Calculated properties

At the HSE06 level, the (11-20) surface of CoPtNi2Si5 (P3m1) (3.7 Å film) shows an electronic DOS in a window of about ±0.2 eV centered on the Fermi energy of 0.200 states/eV per atom, a spin polarization P close to the Fermi level of 25.58 % and a max. atomic spin moment ms of 1.792 Bohr magnetons.
According to PBEsol, Co2AlGe (P4/mmm) has an electronic DOS in a window of about ±0.2 eV centered on the Fermi energy of 0.393 states/eV per atom, an average vF of 4.477 10⁵ m/s, a spin polarization P close to the Fermi level of 22.75 %, a shear modulus (VRH average) of 90.46 GPa, a Hill-averaged Young's modulus of 235.6 GPa and an elastic stiffness constant C11 of 331.3 GPa.